BaCa2CuSr in P4/mmm, #123
functional: PET-OMat-S (machine-learned potential)
cell volume (5 atoms): 210.3 Å³
volume per atom: 42.07 Å³

AgIn4Ni in I422, #97
functional: r²SCAN
cell volume: 242.7 Å³
number of formula units Z: 2

GeMn8Nb4Sn3 in Pm-3m, #221
functional: r²SCAN
unit cell volume: 257.9 Å³
number of formula units Z: 1

B2Fe2K2O7 in P321, #150
functional: r²SCAN+U
volume of the unit cell: 571.7 Å³
number of atoms in the cell: 39
volume per atom: 14.66 Å³

Hf4CB in I41md
functional: r²SCAN
cell volume V (24 atoms): 411.6 Å³

Rb4NiPd3F12 in R-3m
functional: r²SCAN+U
unit cell volume (hexagonal axes, 60 atoms): 915.0 Å³

Be4C2NSc in R3m, #160
functional: r²SCAN
unit cell volume (hexagonal axes): 381.6 Å³
number of formula units Z: 6

YScInN3 in I4mm
functional: PET-OMAD-S (machine-learned potential)
volume of the conventional unit cell (12 atoms): 152.8 Å³
volume per atom: 12.74 Å³